crystal; space group; system; method; calculated band gap [eV]
Sc2CuAlO5; P3m1; in the Sc2CuGaO5 lattice; TPSSh; 0.8
K3PbMn2F9; P-3m1; -; DFT-HSE06; 4.5
Hf3ZrIn2C2; P3m1; -; DFT-r2SCAN; 0.0
Na4CuO3; Cc; -; DFT-HSE06; 2.8